Simulation summary

compound	space group	theory	result
Ga6P5As	#25	DFT-PBE	unit cell volume 255.5 Å³; number of atoms in the cell 12; volume per atom 21.29 Å³
SiSe2	Ibam	HSE06+D3	unit-cell volume (Z = 4) 315.1 Å³
GdPt3	#221	MACE-MPA-0 (machine-learned potential)	unit cell volume (4 atoms) 72.07 Å³
Ga3AlAs2Bi2	#8	PET-MAD-S 1.6+D3(BJ) (machine-learned potential)	unit cell volume (16 atoms) 427.3 Å³
Ag2GeSiTe4	C2	MACE-MPA-0 (machine-learned potential)	unit cell volume (16 atoms) 533.6 Å³
Sr2Cu3Sn	#166	r2SCAN+D3(BJ)-ATM+SOC	unit cell volume (hexagonal axes, Z = 3) 380.2 Å³
LiGa2SbTe2	#119	r2SCAN+rVV10	volume of the unit cell (12 atoms) 348.1 Å³
RbRhS2	#166	DFT-r2SCAN	volume of the conventional unit cell (hexagonal axes) 253.1 Å³; number of formula units Z 3